formula  space group  functional  result
Ra3BaI8  Pm-3m  r²SCAN+rVV10  volume of the conventional unit cell (Z = 1) 587.4 Å³
Li2Po  Fm-3m  r²SCAN  volume of the conventional unit cell (12 atoms) 301.9 Å³
La₂Lu₂N₃F₃  Pm, #6  PBEsol  volume of the conventional unit cell 154.1 Å³; number of formula units Z 1
HfTaTi2N4  I-4m2  PBE  volume of the conventional unit cell 167.7 Å³; number of formula units Z 2; volume per atom 10.48 Å³